First-principles data

crystal; space group; method; result
GaAl2P3; I-4m2, No. 119; PBEsol+D3(BJ); unit cell volume (12 atoms) 241.0 Å³
ZrV2B2; I4/mmm, No. 139; PET-OMat-S (machine-learned potential); unit cell volume (10 atoms) 117.1 Å³
Pb5SSe3Te; I4mm, No. 107; PET-OMat-S (machine-learned potential); "unit cell volume (20 atoms) 617.4 Å³; volume per atom 30.87 Å³"
LiRu3C; Pm-3m, No. 221; r2SCAN; unit cell volume (5 atoms) 63.48 Å³
Al2AsSb; R3m, No. 160; PBE; "unit cell volume (hexagonal axes) 321.9 Å³; number of formula units Z 3"
BaOBr; C2/m; HSE06+D3; "unit cell volume 315.7 Å³; number of atoms in the cell 12"
CoRh3P2; P-4m2, No. 115; r2SCAN; "unit cell volume (6 atoms) 79.74 Å³; volume per atom 13.29 Å³"
MgYSn2; I4/mmm; PET-OMat-S (machine-learned potential); unit cell volume (8 atoms) 198.7 Å³